Computed values

At the PW91 level, TiGeO₄ (Cmmm) shows a cell volume V (Z = 2) of 122.7 Å³.